First-principles data

Li$_{3}$CuS$_{8}$ [Pc] / r²SCAN / width of the hyperbolic energy window: 0.00 eV / C*$_{ab}$: 15 / CIE L*: 48 / CIELAB a*: 0.00 / b* (yellowness/blueness): -15 / smallest principal value of ħω_p: 1.83 eV
LaYCu10 [Pmmm] / r²SCAN / width of the hyperbolic energy window: 0.00 eV / C*$_{ab}$: 8 / CIE L*: 79.1 / CIELAB a*: 4 / b* (yellowness/blueness): 7 / smallest principal value of ħω_p: 3.87 eV
Zr$_{4}$Mo [P-1] / r²SCAN / width of the hyperbolic energy window: 0.00 eV / C*$_{ab}$: 3 / CIE L*: 79 / CIELAB a*: 3 / b* (yellowness/blueness): 1 / smallest principal value of ħω_p: 2.91 eV